crystal  symmetry  functional  electron Fröhlich coupling constant  electron polaron stabilization energy [meV]  effective mass of the electron polaron [m_e]  Frohlich coupling strength for holes  hole polaron stabilization energy [meV]  effective longitudinal optical phonon frequency [meV]
ScTaO₄  #30  r²SCAN  2.90  255  3.2  4.77  432  84